First-principles data

r2SCAN meta-GGA gives Y3Pt8In [R3m] a colour parameter L* of 81, a CIE a* of -3, a CIE b* of 1 and a chroma C* of 4.

r2SCAN meta-GGA gives M-fergusonite lutetium niobate (T = 600 K) a frequency at which the normalised accumulated lattice thermal conductivity reaches 50% of 71 1/cm and a frequency at which the normalised accumulated lattice thermal conductivity reaches 90% of 390 1/cm.

r2SCAN+U predicts that BiMnO$_{4}$ [I4$_{1}$md, No. 109] has a manganese electric field gradient (V$_{zz}$) of -3.11 ×10²¹ V/m², an asymmetry parameter of the electric field gradient at Mn of 0.92, a magnitude of the Mn quadrupole coupling constant of 24.8 MHz, a highest Mn NQR frequency of 6.66 MHz, a bismuth electric field gradient (V$_{zz}$) of -19.6 ×10²¹ V/m² and an asymmetry parameter of the electric field gradient at Bi of 0.04.

DFT-LDA gives Sn3Pb2Si3 [Amm2] (at 3 GPa) a lowest optical phonon frequency at Γ (imaginary shown as negative) of 20.12 1/cm.

r2SCAN with HSE06 band edges gives ZrO$_{2}$ with a Zr$_{3}$Hf metal gate (remark: a learned potential made the glass; doubtful) a hole injection barrier of 4.199 eV.

r2SCAN+rVV10 predicts that InTaSe$_{4}$ [C2/m, No. 12] has a calculated monolayer bandgap E$_{g}$ of 0.06 eV, a calculated smallest direct gap of the isolated layer of 0.07 eV and a calculated energy gap of an isolated layer including spin–orbit effects of 0.06 eV.

B3LYP gives strontium hexafluorosilicate (SrSiF$_{6}$) [R$\bar{3}$, No. 148] a calculated bandgap of 9.5 eV.

HSE06 hybrid DFT gives the (V$_{\mathrm{Al}}$–N$_{\mathrm{O}}$) defect complex in corundum (alumina) (remark: N_O–v_Al can rearrange into a lower defect) a total magnetic moment in charge state +4 of 0 μ_B, a total magnetic moment in charge state 0 of 2 μ_B, a total magnetic moment in charge state -1 of 1 μ_B and a total magnetic moment in charge state -3 of 1 μ_B.

HSE06 hybrid DFT gives CaAgGaF6 [P-31c] a calculated direct band gap of 4.62 eV and a calculated band gap with SOC of 4.53 eV.

r2SCAN+rVV10 with HSE06 band edges gives the H$_{\mathrm{i}}$ defect in barium telluride (BaTe) [P6$_{3}$/mmc, No. 194] a (1+/1−) thermodynamic transition level above the valence band edge of 0.73 eV and a (1+/1−) thermodynamic transition level below the conduction band edge of 1.28 eV.

r2SCAN+U gives CrSn(SO$_{4}$)$_{2}$ [C2/m, No. 12] a m$_{e}$* along [101] of 1.5 m_e, an electron mass parallel to the b-axis of 5.5 m_e and an electron effective mass along a direction 8° from [10$\bar{1}$] of 9.5 m_e.

WC predicts that Ba$_{3}$InO [Pm$\bar{3}$m, No. 221] has a bulk modulus K of 39 GPa.